Calculated properties

DFT-r2SCAN run on CuLaGe (space group P-6m2, No. 187) finished: shear modulus = 45 GPa, Young's modulus = 114 GPa
r2SCAN+rVV10 run on BaSiTe3 (space group P-1, No. 2) finished: elastic constant (C24) = -0.4 GPa, elastic constant (C25) = -6.3 GPa, elastic constant (C26) = -2.4 GPa, elastic constant (C34) = -9.6 GPa, elastic constant (C35) = -3.9 GPa, elastic constant (C36) = 2.8 GPa
r2SCAN+rVV10 run on NdSI (space group R-3m, No. 166) finished: electron mass (in the ab plane) = 0.93 m_e, electron mass (along c) = 11 m_e
r2SCAN+D3(BJ) run on Mo2TaSe6 (space group Cm, No. 8), two-dimensional structure, 2 layers finished: mean distance to the nearest neighbour = 2.536 Å, height between the outermost atoms = 9.735 Å, mean spacing of the layers = 6.381 Å
DFT-HSE06 run on AgAu2PdBa6 (space group R3, No. 146), point defect V_Ba^× (site 2 of 2), 30-atom cell, from the pure elements (remark: doubtful: it includes the strain energy of another functional's geometry) finished: formation energy = 1.42 eV
DFT-r2SCAN run on Ta2CuGa3 (space group P63/mmc), (11-20) surface finished: work function = 4.50 eV
r2SCAN+rVV10 run on BiIn3Te (space group P21/m, No. 11) finished: formation energy = -0.11 eV per atom
HSE06 with spin–orbit coupling run on TaBiO4 (space group I41/a, No. 88), electrons as charge carriers finished: Seebeck coefficient at 300 K (doping 1e+18 per cm³) = -742 μV/K, Seebeck coefficient at 300 K (doping 1e+19 per cm³) = -544 μV/K, Seebeck coefficient at 300 K (doping 1e+20 per cm³) = -347 μV/K, Seebeck coefficient at 300 K (doping 1e+21 per cm³) = -159 μV/K
r2SCAN with spin–orbit coupling run on PdNa2P2O7 (space group C2/c, No. 15) (remark: The holes are so heavy that they may hop rather than move in bands, which the calculation assumes) finished: undoped Seebeck coefficient with scattering by density of states (900 K) = -47 μV/K
DFT-r2SCAN run on In2PdNi (space group P4/mmm, No. 123) (remark: metallic, and in good metals electrons carry most of the heat) finished: electronic thermal conductivity by Wiedemann Franz at 300 K = 75 W/(m K), bulk over shear modulus = 3.35, longitudinal sound speed = 4.34 km/s, transverse sound speed = 2.01 km/s, mean sound speed = 2.26 km/s, Debye temperature = 265 K, minimum lattice thermal conductivity = 0.72 W/(m K)
r2SCAN+rVV10 run on amorphous Al59Sr29Hf12 oxide (remark: a learned potential made the glass) finished: harmonic heat capacity (500 K) = 0.609 J/(g K), harmonic heat capacity (600 K) = 0.635 J/(g K)
DFT-HSE06 run on Ca4Se3Cl2 (space group C2/m, No. 12) finished: calculated band gap = 3.66 eV
DFT-PBEsol run on ordered PbSnS0.5Se1.5 (space group P4mm, No. 99) finished: lattice constant a = 4.227 Å, lattice constant c = 11.96 Å, density = 7.157 g/cm³, mean distance to the nearest neighbour = 2.938 Å
DFT-r2SCAN run on Zn2Ba6N (space group P21/c, No. 14) finished: resistivity times mean free path along worst axis = 213 ×10⁻¹⁶ Ω m², spin polarisation of current = -1 %
DFT-HSE06 run on Ta2CS2, point defect Nb_Ta in a sheet, 1 in 14 finished: work function = 5.53 eV
r2SCAN and r2SCAN+rVV10 run on AsS2 (space group C2) (remark: signs depend on the cell's orientation) finished: Pockels coefficient (r22) = 14.1 pm/V, Pockels coefficient (r12) = 0.85 pm/V, Pockels coefficient (r43) = 0.58 pm/V, Pockels coefficient (r61) = 0.54 pm/V, Pockels coefficient (r41) = 0.51 pm/V, Pockels coefficient (r52) = 0.48 pm/V
HSE06 with spin–orbit coupling run on OsSbSe (space group P21/c, No. 14) finished: undoped conductivity over relaxation time (best conducting, 900 K) = 0.00077 ×10¹⁸ per Ω m s, undoped conductivity over relaxation time (second, 900 K) = 0.00070 ×10¹⁸ per Ω m s, undoped conductivity over relaxation time (third, 900 K) = 0.00039 ×10¹⁸ per Ω m s
DFT-r2SCAN run on InZn5Sc2 (space group Amm2, No. 38), (100) surface, outermost layer ScZn3, subsurface ScZn2In finished: work function = 3.82 eV
WC run on FeScSb (space group P63mc, No. 186) finished: density of states within about 0.2 eV of the Fermi level = 0.892 states/eV per atom, spin polarisation near the Fermi level = -45.33 %, largest spin moment on one atom = 1.448 μB, magnetocrystalline anisotropy (positive for an easy axis) = 0.117 meV/atom, magnetocrystalline anisotropy per volume (positive for an easy axis) = 1.062 MJ/m³, orbital moment of the most magnetic element = 0.083 μB
r2SCAN+rVV10 run on TlGeON (space group Pca21) finished: volume = 16.2 Å³ per atom
r2SCAN+rVV10 run on amorphous Si35.3La6.7O12.2N45.8 (remark: a learned potential made the glass) finished: density = 3.729 g/cm³, Young's modulus = 168.107 GPa, mean coordination of the cations = 4.475, mean bond length = 1.943 Å, formation energy = -1.574 eV/atom
DFT-HSE06 run on MgTe2O5 (space group Pbcn) finished: calculated band gap = 3.37 eV
DFT-r2SCAN run on La2Ni9Ga (space group Cmmm) finished: electrons per atom (filled shells, La 5d) = 2.5, band centre from the Fermi level (filled shells, La 5d) = -2.84 eV, electrons per atom (filled shells, La 4f) = 0.3, band centre from the Fermi level (filled shells, La 4f) = -1.82 eV, electrons per atom (filled shells, Ni 3d) = 8.8, band centre from the Fermi level (filled shells, Ni 3d) = -1.80 eV
an optimally tuned hybrid (PBE-based, with a spin-orbit correction) run on ordered CuAlTe1.5S0.5 (space group C2, No. 5) finished: calculated excess of the least direct gap over the band gap, by the optimally tuned hybrid = 0.00 eV